Simulation summary

Within r²SCAN, Y3SnC (Pm-3m) is found to have a unit cell volume (Z = 1) of 116.7 Å³.

orthorhombic NiPtV (No. 44) was studied in GGA-PBE, where its conventional cell volume equals 78.91 Å³ and its number of atoms in the cell equals 6.

trigonal Al3InN2P2 (No. 156) was studied in HISS, where its unit-cell volume equals 129.7 Å³ and its number of formula units Z equals 1.

Within MACE-MPA-0 (machine-learned potential), orthorhombic SnMnCaO4 (No. 74) is found to have a cell volume V (Z = 4) of 401.1 Å³.

tetragonal Zn5SeTe4 (No. 82) was studied in Stillinger-Weber (force field), where its conventional cell volume equals 543.3 Å³ and its number of formula units Z equals 2.

trigonal AgScS2 (No. 156) was studied in PET-MAD-S 1.6 (machine-learned potential), where its unit cell volume (4 atoms) equals 83.93 Å³.

tetragonal GaMg2CuS4 (No. 121) was studied in r2SCAN+rVV10, where its cell volume V (16 atoms) equals 326.4 Å³.

cubic TiFeLaSrO6 (No. 216) was studied in r²SCAN, where its unit-cell volume equals 481.3 Å³, its number of formula units Z equals 4 and its volume per atom equals 12.03 Å³.

Within EAM (force field), tetragonal Pd3CoFe4 (No. 123) is found to have a unit cell volume (8 atoms) of 103.0 Å³.

monoclinic NbTa2C2 (No. 15) was studied in r²SCAN, where its unit cell volume equals 259.2 Å³ and its number of formula units Z equals 4.

Within r2SCAN+rVV10, triclinic Cu3Si2Bi3 (No. 1) is found to have a conventional cell volume of 1043 Å³, a number of atoms in the cell of 48 and a volume per atom of 21.73 Å³.

Ba4Si3Br2 (P21/c) was studied in r2SCAN+rVV10, where its conventional cell volume (Z = 4) equals 1145 Å³.

rhombohedral LiTlBa2Mg4W2O24P4 (No. 146) was studied in r²SCAN, where its unit-cell volume (hexagonal axes) equals 1457 Å³ and its number of atoms in the cell equals 114.

monoclinic NiCoTe4 (No. 14) was studied in GGA-PBEsol, where its volume of the conventional unit cell equals 244.8 Å³ and its number of atoms in the cell equals 12.

Fe3PbGe2 (P-6m2) was studied in MACE-MPA-0 (machine-learned potential), where its unit-cell volume (Z = 1) equals 100.3 Å³.

Within r2SCAN+rVV10, tetragonal ordered Sr0.8Ba0.2Te (No. 139) is found to have a cell volume V of 767.1 Å³, a number of atoms in the cell of 20 and a volume per atom of 38.36 Å³.

Within r²SCAN, tetragonal CuZr2Sb3 (No. 115) is found to have a unit cell volume of 147.8 Å³ and a number of formula units Z of 1.

triclinic CsK4BaMg8Ga8(NO)F48·2H2O (No. 1) was studied in r²SCAN, where its volume of the unit cell equals 1076 Å³ and its number of formula units Z equals 1.

Within LDA, hexagonal CuCaN (No. 194) is found to have a unit cell volume of 75.53 Å³ and a number of atoms in the cell of 6.

tetragonal AgTmSe2 (No. 113) was studied in MACE-MPA-0 (machine-learned potential), where its unit cell volume equals 192.5 Å³ and its number of atoms in the cell equals 8.

rhombohedral TaSiC2 (No. 160) was studied in RPBE, where its conventional cell volume (hexagonal axes) equals 151.2 Å³ and its number of formula units Z equals 3.

Within r²SCAN, orthorhombic BiAl2SbO8 (No. 65) is found to have a unit cell volume of 255.8 Å³, a number of formula units Z of 2 and a volume per atom of 10.66 Å³.

rhombohedral ZrScH4 (No. 166) was studied in GGA-PBEsol, where its unit cell volume (hexagonal axes, 18 atoms) equals 159.7 Å³.

Within HSE06, tetragonal GaSr2BaO4F (No. 140) is found to have a cell volume V (Z = 4) of 547.1 Å³.